First-principles data

r2SCAN+U+rVV10 predicts that K2CoI3Br in P21/m has a largest spin magnetic moment in an atom-centered sphere of 2.56 μ_B.

r2SCAN meta-GGA predicts that NaPdUS3 in Cmcm, No. 63 has a largest spin magnetic moment in an atom-centered sphere of 1.43 μ_B.